Calculations on Ti5Si [R32] with vdW-DF2 yield a conventional cell volume (hexagonal axes, Z = 3) of 307.1 Å³.
With DFT-r2SCAN, we obtain for Nd8V7SiO32 [I222] a cell volume (96 atoms) of 1387 Å³.
With DFT-r2SCAN, we obtain for Nb6FeRh [Pm-3] a cell volume of 134.9 Å³ and a number of atoms in the cell of 8.
Calculations on NbAlN [P4/nmm] with BEEF-vdW yield a conventional cell volume (6 atoms) of 74.62 Å³ and a volume per atom of 12.44 Å³.
With DFT-r2SCAN, we obtain for BaPb2SnTe4 [P4/mmm] a cell volume of 294.8 Å³, a number of atoms in the cell of 8 and a volume per atom of 36.85 Å³.
Calculations on Sb2S2Se [R3m] with DFT (LDA) yield a cell volume V (hexagonal axes, Z = 3) of 355.1 Å³.
Calculations on Li4MnPdO6 [C2] with r²SCAN+U yield a volume of the unit cell (Z = 2) of 206.6 Å³.
Calculations on Cu3TaSeS2Te [Cm] with DFT-PBEsol yield a cell volume V of 347.0 Å³ and a number of formula units Z of 2.